Computed values

CaSc3Se4 (P4/mmm) by r2SCAN -> unscreened Drude plasma energy 4.31 eV, lowest of the three principal unscreened plasma energies 2.44 eV, energy of the lowest-lying plasmon 2.09 eV, width of the transparent region above the plasmon frequency 1.01 eV, localized surface plasmon resonance quality factor −ε_1/ε_2 at 633 nm 0.92, fraction of incident sunlight absorbed by an opaque specimen 47 %
Ag3Cd4F12 (Im-3) by r2SCAN -> net magnetization 0.05 μ_B/atom
BaSnF6 (R-3m) by r²SCAN + SOC -> r2SCAN+SOC band gap 6.12 eV
WRuCoSi3 (Pmm2) by r2SCAN -> D(E) averaged from about 0.4 eV below to about 0.4 eV above E_F 0.398 states/eV per atom
PbZr3O8 (I-42m) by r2SCAN -> ε(0) 74.4
PtInBi (F-43m) by r2SCAN -> real part of the dielectric function at 633 nm -2.1, imaginary part of the dielectric function at 633 nm 22
V2Te2O9 (P21/c), Mo on V's site, site 4e at -0.0 0.25 0.04 by r²SCAN with HSE06 band edges (remark: further charges may be stable) -> number of unpaired electrons per defect of charge +1 0.00, number of unpaired electrons per defect of charge 0 1
NbSe (P-6m2) by WC -> D(E) averaged from about 0.4 eV below to about 0.4 eV above E_F 0.704 states/eV per atom
C12H30N4O4 (P-1) by r²SCAN+rVV10 -> 2p orbital population per N atom (occupied states) 4.2, centre of gravity of the occupied N 2p states with respect to the top of the valence band -4.50 eV
AgInTe2 (Pna2_1) by r²SCAN+rVV10 and r²SCAN -> max. longitudinal piezo coefficient e 0.11 C/m², largest longitudinal piezoelectric modulus d 3.1 pC/N, largest shear piezoelectric modulus d 5.8 pC/N, magnitude of the piezoelectric charge constant under hydrostatic pressure 0.8 pC/N, maximum longitudinal piezoelectric voltage coefficient g_33* 30.3 mV m/N, largest electromechanical coupling k_t² 0.2 %
Ag2GeS3 (Cmc2_1) by r2SCAN -> optical dielectric constant calculated with r2SCAN 7.19
Mg3V2O8 (Cmce), -0.5% biaxial strain in the (001) plane by HSE06 -> theoretical E_g^dir 5.126 eV, energy difference ΔE with respect to the unstrained lattice 0.392 meV/atom, mean in-plane normal stress in the tension-positive convention -1.152 GPa [expt.: unstrained Mg3V2O8 (Cmce): optical gap = 3.85 eV (fundamental absorption boundary, optical absorption)]
Hf5As4(120) (I4/m) by r2SCAN -> surface formation energy 0.97 J/m2
AgCuBrCl2 (P-1) by r²SCAN+rVV10 -> energy above the convex hull 34 meV/atom, cohesion energy 2.90 eV per atom, D_calc 4.87 g/cm3
HgCd2O3 (Imm2) by r2SCAN -> reflectivity (450 nm) 14 %, reflectivity (550 nm) 15 %, reflectivity (633 nm) 16 %, reflectivity (650 nm) 16 %
Rb2SrThS4 (P2/m), Sr-on-Rb antisite, site 1e at 0.5 0.5 0 by HSE06 (remark: further charges may be stable) -> (+1/0) thermodynamic transition level above the valence band edge 3.09 eV, (+1/0) thermodynamic transition level below the conduction band edge 0.11 eV
skippenite (Bi2TeSe2) (R-3m), Te-on-Se antisite, in the growth that favours it most by r²SCAN+rVV10 with HSE06 band edges -> formation energy (E_F = E_g/2) 0.06 eV
Ba2ZnO3 (C2/c), neutral O vacancy, site 4e at 0 0.41 0.25, O-rich by r2SCAN -> unrelaxed E_form 5.03 eV, variation of the total magnetic moment 0.0 Bohr magnetons
CaF2-type CoSi2, +1% biaxial strain in the (001) plane by OFR2 -> theoretical E_gap 0.00 eV
Pd5SbP (P4/mmm) by r2SCAN -> net magnetization 0.00 μ_B/atom
Mn2ZnN (R3m) by r2SCAN -> N quadrupolar coupling magnitude 0.423 MHz, highest-frequency N NQR line 0.420 MHz
ScAuAl (Pnma) by r2SCAN -> modulus of rigidity 49.5 GPa, elastic modulus 130 GPa, Poisson's ratio (μ) 0.31, D_calc 8.06 g/cm3, inverse volume compressibility 113 GPa, universal anisotropy 0.32
ScRh2Sb (I4/mmm) by r2SCAN -> CIELAB lightness L* 78, a* coordinate in CIELAB color space 0.00, yellowness (b*) 5, chroma C* 5
MnAmI6 (C2/m) by r²SCAN+U+rVV10 -> largest on-site spin moment (sphere-integrated) 5.90 Bohr magnetons
BiFeSbO6 (P312) by r²SCAN+U -> mean atoms-in-molecules (AIM) charge on Bi 2.25 e, mean atoms-in-molecules (AIM) charge on Fe 1.96 e, mean atoms-in-molecules (AIM) charge on Sb 3.05 e, mean atoms-in-molecules (AIM) charge on O -1.21 e
LaScAgZn (F-43m) by r2SCAN -> mean atoms-in-molecules (AIM) basin volume for La 23.2 Å3, mean atoms-in-molecules (AIM) basin volume for Sc 14.6 Å3, mean atoms-in-molecules (AIM) basin volume for Ag 29.5 Å3, mean atoms-in-molecules (AIM) basin volume for Zn 26.9 Å3
MgZr2In5 (Pbam) by r2SCAN -> principal component of the electric field gradient at the magnesium site 1.09 ×10²¹ V/m², electric field gradient asymmetry η at the magnesium nucleus 0.25, Mg quadrupolar coupling magnitude 5.27 MHz, highest-frequency Mg NQR line 1.56 MHz, principal component of the electric field gradient at the zirconium site 0.49 ×10²¹ V/m², electric field gradient asymmetry η at the zirconium nucleus 0.98
MgGe(BO3)2 (R-3) by r2SCAN -> energy above the convex hull 0.0 meV/atom, cohesion energy 5.98 eV per atom, D_calc 4.10 g/cm3
BiPtTe (P3m1) by r²SCAN+rVV10 -> ε_2^inter(0.5 eV) 37, ε_2^inter(0.75 eV) 25, ε_2^inter(1 eV) 24, ε_2^inter(1.25 eV) 21, ε_2^inter(1.5 eV) 25, ε_2^inter(2 eV) 24
hexagonal Co(0001)/SiC(110) (F-43m) by r²SCAN+rVV10 -> shortest distance across the interface 2.04 Å, dipole potential step across the interface 0.05 eV
glassy Co-Hf-Si-B (17 at.% Hf, 9 at.% Si and 7 at.% B, balance Co) by r2SCAN (remark: a learned potential made the glass) -> material density 9.970 g/cm3, per-atom formation energy -0.148 eV per atom
fergusonite TbNbO4 by r2SCAN -> modulus of rigidity 63.3 GPa, elastic modulus 167 GPa, Poisson's ratio (μ) 0.32, D_calc 7.04 g/cm3, inverse volume compressibility 149 GPa, universal anisotropy 0.81